orthorhombic CrIrO$_4$ [#65] / DFT (r2SCAN) (remark: the magnetic order is undecided) / total spin moment: 1.39 μB/formula unit
triclinic Si$_2$Te$_3$I$_2$ [#2] / r2SCAN+D4 / total spin moment: 0.00 μB/formula unit